Computed values

SCAN gives MnZnO2 (Cm) a magnetic moment of 0.00 μB/formula unit. PBEsol predicts that MgZr4N5 (I4/m) has a magnetic moment per formula unit of 0.00 μB. HSE06 gives Mg2SnGeP4 (I-4) a magnetic moment of 0.00 μB/formula unit. r²SCAN+rVV10 gives CaAl2P2 (P63/mmc) a magnetic moment per formula unit of 0.00 μB. r2SCAN predicts that RbGdO2 (R-3m) has a total magnetic moment per formula unit of 0.00 μB. r2SCAN gives BaZr2N3 (P-3m1) a magnetic moment of 0.00 μB per formula unit. r2SCAN gives LiNi2Ga (Fm-3m) a net moment per formula unit of 0.35 μB. PBEsol gives honeycomb sodium iridate a net moment per formula unit of 0.99 μB. HSEsol gives GdBi7In8S24 (Cm) a total spin moment of 7.00 μB per formula unit. PBEsol gives ScHfIrCo (F-43m) a magnetic moment of 0.82 μB per formula unit. r²SCAN+rVV10 gives Sr2SnC3 (Pmmm) a net moment per formula unit of 0.00 μB. HSE06 gives CoNi2Cu (P4/mmm) (remark: doubtful: the cells may be in different spin or electronic states, so their differences needn't come from the stated change) a total spin moment per formula unit of 3.42 μB.